| Formula | Space group | Method | Result |
|---|---|---|---|
| CaCuGe2O6 | P21/c | DFT-r2SCAN | NN Ge–O separation 1.71 angstrom; NN Cu–O separation 1.92 angstrom; NN Ca–O separation 2.34 angstrom |
| ordered Mg<sub>0.8</sub>Zn<sub>0.2</sub>Pd<sub>3</sub> | P4/mmm, no. 123 | DFT-r2SCAN | nearest-neighbour Pd–Pd distance 2.72 angstrom; NN Pd–Zn separation 2.72 angstrom; NN Mg–Pd separation 2.77 angstrom |
| Y<sub>2</sub>Ag<sub>2</sub>Al<sub>3</sub> | Cmcm, no. 63 | DFT-r2SCAN | nearest-neighbour Al–Al distance 2.51 angstrom; NN Ag–Al separation 2.62 angstrom; NN Y–Al separation 3.10 angstrom |
| TaW2Se4S2 | R3m | r2SCAN+rVV10 | NN Ta–S separation 2.47 angstrom; NN W–Se separation 2.53 angstrom |
| Ta<sub>5</sub>GaGe<sub>2</sub> | I4/mcm, no. 140 | DFT-r2SCAN | nearest-neighbour Ga–Ga distance 2.57 angstrom; nearest-neighbour Ta–Ta distance 2.57 angstrom; NN Ta–Ge separation 2.69 angstrom |
| Mg<sub>3</sub>PtSn | C2/m, no. 12 | DFT-r2SCAN | NN Mg–Pt separation 2.64 angstrom; NN Pt–Sn separation 2.78 angstrom |
| NaLaTi<sub>2</sub>O<sub>6</sub> | R3, no. 146 | DFT-r2SCAN | NN Ti–O separation 1.89 angstrom; NN La–O separation 2.44 angstrom; NN Na–O separation 2.45 angstrom |
| HgC<sub>10</sub>N<sub>2</sub>H<sub>8</sub>Br<sub>2</sub> | Cmmm, no. 65 | r2SCAN+rVV10 | NN H–C separation 1.08 angstrom; NN N–C separation 1.34 angstrom; nearest-neighbour C–C distance 1.38 angstrom; NN N–Hg separation 2.28 angstrom; NN Hg–Br separation 2.89 angstrom |
| Cs<sub>2</sub>In<sub>2</sub>(Te<sub>4</sub>O<sub>10</sub>)(TeO<sub>3</sub>)<sub>2</sub> | P-1, no. 2 | DFT-r2SCAN | NN Te–O separation 1.86 angstrom; NN In–O separation 2.16 angstrom; NN Cs–O separation 2.99 angstrom |
| TiFeCoSi | F-43m, no. 216 | DFT-r2SCAN | NN Fe–Si separation 2.47 angstrom; NN Ti–Co separation 2.47 angstrom |
| VIr<sub>3</sub> | P6<sub>3</sub>/mmc, no. 194 | DFT-r2SCAN | NN V–Ir separation 2.67 angstrom |
| Ce<sub>2</sub>NiPuS<sub>5</sub> | Cmc2<sub>1</sub>, no. 36 | DFT-r2SCAN | NN Ni–S separation 2.22 angstrom; NN Pu–S separation 2.71 angstrom; NN Ce–S separation 2.86 angstrom |